{"formula": "Br₂S₂TbTm", "sg": "Pmm2", "xc": "HSE06", "remark": "4f levels left out", "computed smallest direct gap [eV]": 3.75}